According to r2SCAN+rVV10, triclinic C10H10Cl6N2O2U (P-1) has a hole effective mass at 5° from the a axis of 4.1 m₀, a hole mass 18° off [01−1] of 19 m₀ and a hole mass 22° off the (010) normal of 24 m₀.
At the r2SCAN+rVV10 level, monoclinic K3ErY2Se6 (C2/m) shows an effective hole mass parallel to a of 0.51 m₀, an effective mass of holes in the b direction of 0.51 m₀ and a mh* (⊥ ab plane) of 3.0 m₀.
According to DFT-r2SCAN, trigonal PrPm2N3 (P-3m1) has an in-plane (ab) hole effective mass of 0.44 m₀ and a c-axis hole mass mh,c of 0.46 m₀.
At the r2SCAN+U level, rhombohedral CdCrF6 (R-3) shows an in-plane (ab) hole effective mass of 7.4 m₀ and a c-axis hole mass mh,c of 13 m₀.